[DFT (PBE)] cubic Ir7Ta4Si6 [Im-3m, No. 229], spin-unpolarized: density = 14.59 g/cm^3, cohesion energy = 7.05 eV per atom, total DOS at the Fermi energy = 1.28 per eV per atom